Simulation summary

crystal & symmetry & theory & volume after relaxation with a machine learning potential [Å3/atom] & formation energy ΔEf with structures relaxed and evaluated by a machine-learned interatomic potential [eV per atom] & formation energy with respect to competing phases, with relaxations and energies from the same ML interatomic potential [meV atom⁻¹] \\
\hline
orthorhombic MgN₃TiY & Pna2₁, #33 & the learned potential PET-MAD, at its own relaxed structure and not DFT's & 13.79 & -1.603 & 109 \\